1. Ni9CdIn2 (P-3m1): r²SCAN volume of the conventional unit cell (Z = 1) 151.5 Å³, volume per atom 12.62 Å³
2. L12 AuAg3: rSCAN cell volume 69.07 Å³, number of atoms in the cell 4
3. Pb4SbBiO (I4mm): mBEEF unit-cell volume 403.3 Å³, number of formula units Z 2
4. spinel cadmium aluminum sulfide: r²SCAN unit-cell volume (Z = 8) 1093 Å³
5. magnesium metagermanate ilmenite: rigid-ion Morse (force field) unit cell volume (hexagonal axes) 297.8 Å³, number of formula units Z 6, volume per atom 9.925 Å³
6. Hf3TiN4 (Pm-3m): PET-OMat-S (machine-learned potential) volume of the conventional unit cell 89.84 Å³, number of atoms in the cell 8
7. ZrMo3N6 (P63/mcm): r²SCAN unit-cell volume 416.8 Å³, number of atoms in the cell 40, volume per atom 10.42 Å³
8. PbLa2Se4 (I-42d): HSE06 cell volume V 759.4 Å³, number of atoms in the cell 28, volume per atom 27.12 Å³
9. rock salt tantalum monocarbide (Fm-3m): PET-OMAD-S (machine-learned potential) unit cell volume 87.53 Å³, number of atoms in the cell 8
10. Ca7Sb8O27 (R3m): HSE06 unit cell volume (hexagonal axes) 1653 Å³, number of atoms in the cell 126, volume per atom 13.12 Å³
11. BaAl2PbO6 (R32): PBE unit cell volume (hexagonal axes) 350.9 Å³, number of atoms in the cell 30, volume per atom 11.70 Å³
12. C8H5NOS2 (Pna21): r2SCAN+rVV10 conventional cell volume (68 atoms) 772.5 Å³
13. La2AuZn3 (Pmm2): HSE06 unit cell volume (Z = 1) 141.0 Å³
14. Mg2SnPbPAs3 (P1): PBEsol unit cell volume 220.2 Å³, number of atoms in the cell 8, volume per atom 27.53 Å³
15. Be2PbS3 (P-3m1): SCAN+rVV10 unit cell volume 97.33 Å³, number of atoms in the cell 6
16. CdSrF2I2 (R-3m): PET-MAD-S 1.6+D3(BJ) (machine-learned potential) volume of the unit cell (hexagonal axes) 467.0 Å³, number of atoms in the cell 18